SrAg2Sn2 (#139) was studied in PET-OMAD-S (machine-learned potential), where its conventional cell volume equals 248.0 Å³ and its number of atoms in the cell equals 10.

Within LDA, Mg4La2PtCd (#38) is found to have a conventional cell volume of 375.2 Å³ and a number of atoms in the cell of 16.

Within TM, WCr2 (#69) is found to have a conventional cell volume (12 atoms) of 154.3 Å³ and a volume per atom of 12.86 Å³.

SrCaPt2Ge6 (Amm2) was studied in HSE06, where its conventional cell volume equals 403.9 Å³, its number of formula units Z equals 2 and its volume per atom equals 20.19 Å³.

CdNiS2 (#227) was studied in PET-OMat-S (machine-learned potential), where its conventional cell volume (64 atoms) equals 1081 Å³ and its volume per atom equals 16.89 Å³.

B3NPAs (#156) was studied in PBE, where its conventional cell volume (Z = 1) equals 63.75 Å³.

KLaGeSe4 (#4) was studied in r2SCAN, where its conventional cell volume equals 427.8 Å³, its number of formula units Z equals 2 and its volume per atom equals 30.56 Å³.

Within r2SCAN, BeSiAsP (#9) is found to have a conventional cell volume (Z = 4) of 284.3 Å³ and a volume per atom of 17.77 Å³.

Within LDA, ScIrGa (#187) is found to have a conventional cell volume of 47.80 Å³ and a number of formula units Z of 1.

Within r2SCAN, YPd5Al2 (#139) is found to have a conventional cell volume (16 atoms) of 251.8 Å³.

Within r2SCAN, HfPd2Te3Se3 (#156) is found to have a conventional cell volume (9 atoms) of 232.5 Å³.

Within r2SCAN, Ba2Ag2O3 (#12) is found to have a conventional cell volume of 318.4 Å³ and a number of formula units Z of 2.

SrCd2Ge2 (#139) was studied in optB88-vdW, where its conventional cell volume equals 252.8 Å³ and its number of atoms in the cell equals 10.

W (Fm-3m) was studied in EAM (force field), where its conventional cell volume (4 atoms) equals 70.05 Å³.

P5N4Cl11 (#1) was studied in r2SCAN+D4, where its conventional cell volume equals 499.2 Å³ and its number of formula units Z equals 1.

CrVPt2Cd2 (#160) was studied in PET-OMat-S (machine-learned potential) (remark: not the ground state), where its conventional cell volume (hexagonal axes) equals 343.6 Å³ and its number of atoms in the cell equals 18.